Computed values

crystal  space group  method  result
CuMgZn₂Se₄  I4̄2m  r2SCAN  unit cell volume 368.2 Å³; number of atoms in the cell 16
TaIrRhZn  I4̄m2  SevenNet-l3i5 (machine-learned potential)  cell volume V 120.9 Å³; number of formula units Z 2
As₂Te₂S  P2₁/c  r²SCAN+rVV10  cell volume V (Z = 4) 575.8 Å³
Mg2AgO6Br  R3  SevenNet-l3i5 (machine-learned potential)  conventional cell volume (hexagonal axes, Z = 3) 338.0 Å³